| Formula | Space group | Theory | Result |
|---|---|---|---|
| Sn$_3$NO$_4$F$_3$ | #146 | HISS | cell volume V (hexagonal axes, Z = 3) 597.0 Å³ |
| ScBN$_2$ | #164 | rVV10 | volume of the conventional unit cell (8 atoms) 81.84 Å³ |